DFT results

formula	space group	functional	computed energy band gap [eV]
monoclinic InAl3As2P2	Pm	HSE06@PBE	2.1